We ran DFT (r2SCAN) on the 189Os Mössbauer spectrum of LiY2OsO6 in P21/c and found that its Os isomer shift relative to a ¹⁸⁹Ir source is -0.22 mm/s.